DFT results

Within DFT (r2SCAN), V3S (P4_2/nbc, tetragonal) is found to have a magnetic moment of 0.00 μB per formula unit.
NH4IO4 (I4_1/a, tetragonal) was studied in r2SCAN+D4, where its magnetic moment equals 0.00 μB per formula unit.
PuCoC2 (Amm2, orthorhombic) was studied in DFT (LDA) (remark: other calculations of this phase find no net moment), where its magnetic moment equals 4.69 μB per formula unit.
VRuC (Pmma, orthorhombic) was studied in DFT-PBE, where its magnetic moment equals 0.00 μB per formula unit.
La3Si5 (P-62c) was studied in DFT (r2SCAN), where its magnetic moment equals 0.00 μB per formula unit.
Within DFT (r2SCAN), La2NiRh3Ge4 (P-4m2, tetragonal) is found to have a magnetic moment of 0.00 μB per formula unit.
Within DFT (r2SCAN), Cu3As2O8 (P-1, triclinic) (remark: not the ground state) is found to have a magnetic moment of 3.00 μB per formula unit.
MnBiSe2Br (Pnma) was studied in HSEsol (remark: not the ground state), where its magnetic moment equals 5.0 μB per formula unit.
Within vdW-DF-cx, ErMn2Ge2 (I4/mmm, tetragonal) (remark: 4f moments left out) is found to have a magnetic moment of 0.00 μB per formula unit.
Within DFT (r2SCAN), Ti8GeSi7 (P-1, triclinic) is found to have a magnetic moment of 0.00 μB per formula unit.
Ni5AuCo2 (I4/mmm, tetragonal) was studied in DFT (r2SCAN) (remark: another spin order may be lower), where its magnetic moment equals 7.31 μB per formula unit.
Within r2SCAN+rVV10, KCd2Sb2 (P4/nmm, tetragonal) is found to have a magnetic moment of 0.00 μB per formula unit.
Sr2PtAgSn2 (Pmc2_1, orthorhombic) was studied in DFT (r2SCAN), where its magnetic moment equals 0.00 μB per formula unit.
Within PBEsol+SOC, VCu3 (P6_3/mmc, hexagonal) (remark: not the ground state) is found to have a magnetic moment of 1.77 μB per formula unit.
Li3BiF6 (Cmc2_1, orthorhombic) was studied in DFT (r2SCAN), where its magnetic moment equals 0.00 μB per formula unit.
Within DFT (r2SCAN), PdAg2S (Cmcm, orthorhombic) is found to have a magnetic moment of 0.00 μB per formula unit.